Crystal, Symmetry, Method, Result
C₁₂H₁₂Cl₃FN₄O₃S, P1, r²SCAN+rVV10, "electrons per atom (filled shells, C 2p) 2.6; band centre from the valence band top (filled shells, C 2p) -5.29 eV; electrons per atom (filled shells, H 1s) 0.6; band centre from the valence band top (filled shells, H 1s) -6.32 eV; electrons per atom (filled shells, O 2p) 4.9; band centre from the valence band top (filled shells, O 2p) -2.84 eV"
beta-tin difluoride, -, r2SCAN, "electrons per atom (filled shells, Sn 5s) 1.7; band centre from the valence band top (filled shells, Sn 5s) -3.29 eV; electrons per atom (filled shells, Sn 5p) 0.9; band centre from the valence band top (filled shells, Sn 5p) -3.42 eV; electrons per atom (filled shells, F 2p) 5.6; band centre from the valence band top (filled shells, F 2p) -4.21 eV"
Sr₆YMn(BO₃)₆, P1̄, r²SCAN+U, "electrons per atom (filled shells, O 2p) 5.1; band centre from the valence band top (filled shells, O 2p) -3.23 eV"
Rb₂NaOBr, P4/mmm, r²SCAN+rVV10, "electrons per atom (filled shells, Rb 4p) 6.0; band centre from the valence band top (filled shells, Rb 4p) -11.15 eV; electrons per atom (filled shells, O 2p) 5.4; band centre from the valence band top (filled shells, O 2p) -0.58 eV; electrons per atom (filled shells, Br 4p) 5.7; band centre from the valence band top (filled shells, Br 4p) -3.62 eV"
Sc₃CuGa₃Ge₂, P6̄2m, r2SCAN, "electrons per atom (filled shells, Ga 4p) 2.4; band centre from the Fermi level (filled shells, Ga 4p) -3.99 eV; electrons per atom (filled shells, Ge 4s) 1.3; band centre from the Fermi level (filled shells, Ge 4s) -9.23 eV; electrons per atom (filled shells, Ge 4p) 3.1; band centre from the Fermi level (filled shells, Ge 4p) -3.40 eV"
ScZrIrPd, F-43m, r2SCAN, "electrons per atom (filled shells, Pd 4d) 9.3; band centre from the Fermi level (filled shells, Pd 4d) -3.88 eV"
C₈H₇NO₄S, P1̄, r²SCAN+rVV10, "electrons per atom (filled shells, C 2p) 2.7; band centre from the valence band top (filled shells, C 2p) -5.45 eV; electrons per atom (filled shells, H 1s) 0.6; band centre from the valence band top (filled shells, H 1s) -6.49 eV; electrons per atom (filled shells, O 2p) 4.5; band centre from the valence band top (filled shells, O 2p) -4.48 eV"
C11H11IN4O, P-1, r²SCAN+rVV10, "electrons per atom (filled shells, N 2p) 3.3; band centre from the valence band top (filled shells, N 2p) -6.04 eV; electrons per atom (filled shells, I 5p) 5.7; band centre from the valence band top (filled shells, I 5p) -0.24 eV"
Tl₂BiNpS₄, P2/m, r²SCAN+rVV10, "electrons per atom (filled shells, Np 6d) 1.9; electrons per atom (filled shells, Np 5f) 4.2; electrons per atom (filled shells, S 3p) 4.6"
La₄N₂SeS₂, C2/m, r²SCAN+rVV10, "electrons per atom (filled shells, Se 4p) 4.5; band centre from the valence band top (filled shells, Se 4p) -2.32 eV; electrons per atom (filled shells, S 3p) 4.8; band centre from the valence band top (filled shells, S 3p) -1.91 eV"
CaNiAl₅, P4/mmm, r2SCAN, "electrons per atom (filled shells, Ni 3d) 8.9; band centre from the Fermi level (filled shells, Ni 3d) -2.74 eV; electrons per atom (filled shells, Al 3p) 2.3; band centre from the Fermi level (filled shells, Al 3p) -3.29 eV"
MoCrIr₂, P4/mmm, r2SCAN, "electrons per atom (filled shells, Mo 4d) 5.2; band centre from the Fermi level (filled shells, Mo 4d) -3.06 eV; electrons per atom (filled shells, Cr 3d) 4.9; band centre from the Fermi level (filled shells, Cr 3d) -2.03 eV; electrons per atom (filled shells, Ir 5d) 7.9; band centre from the Fermi level (filled shells, Ir 5d) -3.35 eV"
Ba₄PdBi, C2/c, r2SCAN, "electrons per atom (filled shells, Bi 6p) 4.9; band centre from the Fermi level (filled shells, Bi 6p) -2.01 eV"
BaLaFeO₄, Pnma, r²SCAN+U, "electrons per atom (filled shells, Fe 3d) 5.7; band centre from the valence band top (filled shells, Fe 3d) -5.40 eV; electrons per atom (filled shells, O 2p) 5.1; band centre from the valence band top (filled shells, O 2p) -2.15 eV"
Li2V18O39, C2/m, r²SCAN+U, "electrons per atom (filled shells, V 3d) 2.9; band centre from the Fermi level (filled shells, V 3d) -4.35 eV; electrons per atom (filled shells, O 2p) 4.8; band centre from the Fermi level (filled shells, O 2p) -4.47 eV"
C₁₀H₅Cl₂NO₂, P1̄, r²SCAN+rVV10, "electrons per atom (filled shells, C 2p) 2.6; band centre from the valence band top (filled shells, C 2p) -5.17 eV; electrons per atom (filled shells, H 1s) 0.6; band centre from the valence band top (filled shells, H 1s) -6.17 eV; electrons per atom (filled shells, O 2p) 4.7; band centre from the valence band top (filled shells, O 2p) -3.72 eV"
Li₂SrYF₈, I4̄, r2SCAN, "electrons per atom (filled shells, Y 4d) 0.9; band centre from the Fermi level (filled shells, Y 4d) -2.06 eV; electrons per atom (filled shells, F 2p) 5.6; band centre from the Fermi level (filled shells, F 2p) -1.26 eV"
C9H7NS2, P21/c, r²SCAN+rVV10, "electrons per atom (filled shells, C 2p) 2.8; band centre from the valence band top (filled shells, C 2p) -5.12 eV; electrons per atom (filled shells, H 1s) 0.7; band centre from the valence band top (filled shells, H 1s) -6.53 eV; electrons per atom (filled shells, N 2p) 3.6; band centre from the valence band top (filled shells, N 2p) -7.08 eV"
Rh₂InSi, P4/mmm, r2SCAN, "electrons per atom (filled shells, Rh 4d) 8.4; band centre from the Fermi level (filled shells, Rh 4d) -3.27 eV; electrons per atom (filled shells, In 5s) 0.9; band centre from the Fermi level (filled shells, In 5s) -7.30 eV; electrons per atom (filled shells, In 5p) 2.1; band centre from the Fermi level (filled shells, In 5p) -4.46 eV"
LiCe2GaS5, Cmc21, r2SCAN, "electrons per atom (filled shells, Ce 5d) 1.7; electrons per atom (filled shells, Ce 4f) 1.2; band centre from the valence band top (filled shells, Ce 4f) -0.31 eV; electrons per atom (filled shells, Ga 4s) 0.9; band centre from the valence band top (filled shells, Ga 4s) -8.75 eV; electrons per atom (filled shells, Ga 4p) 1.7"
Y₂Pt₂In₃, C2/m, r2SCAN, "electrons per atom (filled shells, Y 4d) 2.0; band centre from the Fermi level (filled shells, Y 4d) -2.43 eV; electrons per atom (filled shells, Pt 5d) 9.0; band centre from the Fermi level (filled shells, Pt 5d) -3.55 eV; electrons per atom (filled shells, In 5s) 1.1; band centre from the Fermi level (filled shells, In 5s) -6.20 eV"
ScPd₂In₇, I4/mmm, r2SCAN, "electrons per atom (filled shells, Sc 3d) 2.0; band centre from the Fermi level (filled shells, Sc 3d) -1.75 eV; electrons per atom (filled shells, Pd 4d) 9.3; band centre from the Fermi level (filled shells, Pd 4d) -3.57 eV; electrons per atom (filled shells, In 5s) 1.1; band centre from the Fermi level (filled shells, In 5s) -5.82 eV"
C₁₈H₁₃N₃, P1̄, r²SCAN+rVV10, "electrons per atom (filled shells, C 2p) 2.7; band centre from the valence band top (filled shells, C 2p) -5.00 eV; electrons per atom (filled shells, H 1s) 0.7; band centre from the valence band top (filled shells, H 1s) -5.74 eV; electrons per atom (filled shells, N 2p) 3.5; band centre from the valence band top (filled shells, N 2p) -3.70 eV"
BaAuN, C2/m, r²SCAN+rVV10, "electrons per atom (filled shells, Ba 5p) 6.0; band centre from the Fermi level (filled shells, Ba 5p) -13.90 eV; electrons per atom (filled shells, Au 5d) 9.8; band centre from the Fermi level (filled shells, Au 5d) -4.42 eV; electrons per atom (filled shells, N 2p) 3.6; band centre from the Fermi level (filled shells, N 2p) -5.75 eV"